Computed values

r²SCAN run on Ti2Nb2Zn (space group I4/mmm, No. 139) finished: unit cell volume = 167.8 Å³, number of formula units Z = 2, volume per atom = 16.78 Å³
DFT-LDA run on Sn2Bi2Te5 (space group P-3m1, No. 164) finished: conventional cell volume (9 atoms) = 288.4 Å³